Simulation summary

PBEsol gives NaYCu2O4 (space group P4/mmm) a volume of the unit cell (Z = 1) of 91.52 Å³.
PBEsol predicts that Cu6S3Se2Te (space group R3m) has a volume of the unit cell (hexagonal axes, Z = 3) of 678.9 Å³.
r2SCAN+rVV10 gives α-molybdenum(IV) telluride a volume of the unit cell (6 atoms) of 154.7 Å³.
PBEsol gives LiMgIn (space group I4mm) a volume of the unit cell (6 atoms) of 121.1 Å³.
PBE gives Mg5ZnO6 (space group P31m) a volume of the unit cell (Z = 1) of 146.8 Å³.
TM gives RhNi2AgAl4 (space group P4/mmm) a volume of the unit cell of 104.9 Å³, a number of atoms in the cell of 8 and a volume per atom of 13.11 Å³.
PBEsol predicts that LaCo2Ni2Zn (space group Ama2) has a volume of the unit cell of 341.9 Å³ and a number of atoms in the cell of 24.
PET-MAD-S 1.6+D3(BJ) (machine-learned potential) predicts that Y6C3BrCl5 (space group Cm) has a volume of the unit cell (Z = 2) of 666.9 Å³ and a volume per atom of 22.23 Å³.